DFT results

| Compound | Space group | Method | Electron mass m* in the basal (ab) plane [mₑ] |
|---|---|---|---|
| CmSI | R-3m | r2SCAN+rVV10 | 4.2 |